Calculated properties

| Crystal | Symmetry | Method | Remark | Total magnetic moment [μB/formula unit] |
|---|---|---|---|---|
| Sn4ZnCa23O32 | #65 | DFT-PBEsol | - | 0.00 |
| α-Fe2O3 | R-3c | PBEsol+SOC | other calculations of this phase find no net moment | 7.20 |